First-principles data

## W2Sn [P4/nmm]
r2SCAN results
unit cell volume: 115.4 Å³
number of formula units Z: 2
volume per atom: 19.24 Å³

## hexagonal Mg$_{27}$BaB$_{48}$ [P$\bar{6}$2m, no. 189]
PBEsol results
unit cell volume (76 atoms): 839.8 Å³